First-principles data

We ran LDA on B1 AlP and found that its average volume per atom is 16 Å³/atom.